Computed values

orthorhombic AlFeSc (space group Amm2), element: Fe | r2SCAN, contact part | Fermi contact hyperfine field at Fe 10.5 T